At the PET-MAD corrected by r²SCAN level, cubic perovskite KPaO3 (temperature: 1200) shows a mean linear thermal expansion coefficient from 300 to 1200 K by molecular dynamics with a DFT-corrected potential of 6.0 ppm/°C, a thermal expansion anisotropy (max − min over the cell axes) from 300 K to 1200 K in MD with a DFT-corrected potential of 0.0 ppm/°C and an absolute value of the average linear CTE (300–1200 K) of 6.0 ppm/°C.
According to PET-MAD corrected by r²SCAN, by classical dynamics, AcVO4 in I41/amd, #141 (temperature: 1200) has a mean linear thermal expansion coefficient from 300 to 1200 K by molecular dynamics with a DFT-corrected potential of 3.4 ppm/°C.